Simulation summary

Sc3RhGa3Ge2 in P-62m
functional: DFT-r2SCAN
remark: metallic, and in good metals electrons carry most of the heat
bulk over shear modulus: 1.53
longitudinal sound speed: 5.72 km/s
transverse sound speed: 3.38 km/s
mean sound speed: 3.74 km/s
Debye temperature: 432 K
minimum lattice thermal conductivity: 1.0 W/(m K)

vysotskite (PdS)
functional: DFT-r2SCAN
bulk over shear modulus: 3.47
longitudinal sound speed: 5.10 km/s
transverse sound speed: 2.33 km/s
mean sound speed: 2.62 km/s
Debye temperature: 301 K
minimum lattice thermal conductivity: 0.81 W/(m K)

Pt3Te2 in C2/c, No. 15
functional: DFT-r2SCAN
remark: metallic, and in good metals electrons carry most of the heat
bulk over shear modulus: 3.01
longitudinal sound speed: 3.80 km/s
transverse sound speed: 1.82 km/s
mean sound speed: 2.05 km/s
Debye temperature: 225 K
minimum lattice thermal conductivity: 0.56 W/(m K)

Y2Mn3FeGe4 in P-4m2
functional: DFT-r2SCAN
remark: metallic, and in good metals electrons carry most of the heat
bulk over shear modulus: 1.58
longitudinal sound speed: 5.07 km/s
transverse sound speed: 2.97 km/s
mean sound speed: 3.30 km/s
Debye temperature: 377 K
minimum lattice thermal conductivity: 0.90 W/(m K)

Li2TeO3 in C2/c, No. 15
functional: r2SCAN+rVV10
bulk over shear modulus: 1.22
longitudinal sound speed: 3.79 km/s
transverse sound speed: 2.38 km/s
mean sound speed: 2.62 km/s
Debye temperature: 330 K
minimum lattice thermal conductivity: 0.85 W/(m K)

Be2Sn2AsP3 in C2, No. 5
functional: DFT-r2SCAN
bulk over shear modulus: 1.44
longitudinal sound speed: 5.84 km/s
transverse sound speed: 3.51 km/s
mean sound speed: 3.88 km/s
Debye temperature: 422 K
minimum lattice thermal conductivity: 0.96 W/(m K)

Ti3AuO in Pm-3m, No. 221
functional: DFT-r2SCAN
remark: metallic, and in good metals electrons carry most of the heat
bulk over shear modulus: 2.17
longitudinal sound speed: 5.83 km/s
transverse sound speed: 3.12 km/s
mean sound speed: 3.48 km/s
Debye temperature: 431 K
minimum lattice thermal conductivity: 1.2 W/(m K)

RuNb4S8 in P6_3/mmc, No. 194
functional: DFT-r2SCAN
remark: metallic, and in good metals electrons carry most of the heat
bulk over shear modulus: 1.41
longitudinal sound speed: 6.21 km/s
transverse sound speed: 3.75 km/s
mean sound speed: 4.14 km/s
Debye temperature: 473 K
minimum lattice thermal conductivity: 1.1 W/(m K)

Sc5Ni4Ir in P4/mmm
functional: DFT-r2SCAN
remark: metallic, and in good metals electrons carry most of the heat
bulk over shear modulus: 2.32
longitudinal sound speed: 5.40 km/s
transverse sound speed: 2.83 km/s
mean sound speed: 3.16 km/s
Debye temperature: 375 K
minimum lattice thermal conductivity: 0.98 W/(m K)

RbCO2N4 in C2/c, No. 15
functional: DFT-r2SCAN
bulk over shear modulus: 2.69
longitudinal sound speed: 3.43 km/s
transverse sound speed: 1.71 km/s
mean sound speed: 1.92 km/s
Debye temperature: 235 K
minimum lattice thermal conductivity: 0.65 W/(m K)

Nb4InC2As in P-6m2, No. 187
functional: DFT-r2SCAN
remark: metallic, and in good metals electrons carry most of the heat
bulk over shear modulus: 1.76
longitudinal sound speed: 6.32 km/s
transverse sound speed: 3.59 km/s
mean sound speed: 3.99 km/s
Debye temperature: 481 K
minimum lattice thermal conductivity: 1.2 W/(m K)

Y6SnTe3S2 in C2/m, No. 12
functional: r2SCAN+rVV10
remark: metallic, and in good metals electrons carry most of the heat
bulk over shear modulus: 1.71
longitudinal sound speed: 4.73 km/s
transverse sound speed: 2.71 km/s
mean sound speed: 3.01 km/s
Debye temperature: 301 K
minimum lattice thermal conductivity: 0.64 W/(m K)